Simulation summary

Crystal, Space group, System, Theory, Remark, Result
monoclinic Bi₂Cs₃, "C2/c, No. 15", -, r2SCAN+rVV10, -, real relative permittivity (n² − k²) at 633 nm 6.9; imaginary part of the dielectric constant at a wavelength of 633 nm 1.9
a-Ta₀.₇Y₀.₃O₂.₂–4H-SiC interface, -, -, r2SCAN with hybrid band edges, a learned potential made the glass; this method failed a lab check: barrier for electrons, electron injection barrier 0.321 eV
tetragonal Cr₄Fe₅, "I4/mmm, No. 139", -, r2SCAN, -, d ln M/d ln V 1.20; bulk modulus under hydrostatic loading 206 GPa
monoclinic CrCuHfS₄, "Cm, No. 8", -, r2SCAN shifted to the HSE06 gap, -, n(0) 2.93; clamped-ion dielectric permittivity ε(∞) 8.57; RI at 589 nm 3.83; Δn (long-wavelength limit) 0.195; optical anisotropy Δn (589 nm) 0.781; photon energy hν at the 1 per micron onset of direct absorption 2.04 eV
wurtzite AlN, P63mc, electrons, r2SCAN + SOC, -, thermoelectric power (TEP) at 900 K with doping of 1e+18 per cubic centimetre -488 uV/K; thermoelectric power (TEP) at 900 K with doping of 1e+19 per cubic centimetre -292 uV/K; thermoelectric power (TEP) at 900 K with doping of 1e+20 per cubic centimetre -122 uV/K
triclinic CrMnO₂₄P₆Ti₃, "P1, No. 1", -, r2SCAN+U, -, net magnetization 0.2 Bohr magnetons per atom
chalcopyrite magnesium germanium diphosphide, -, "C-on-P substitution (C(P)), in the growth limit that most favours this defect", r2SCAN with HSE06 band edges, -, ΔHf (EF = E_VBM + Eg/2) 2.37 eV
Pd4PtAg4, I4/mmm, +2% uniaxial strain along [001], AM05, -, density of states within about 0.2 eV of the Fermi energy 0.532 states/eV per atom; strain energy 1.485 meV atom⁻¹; uniaxial stress (tension positive) 1.512 GPa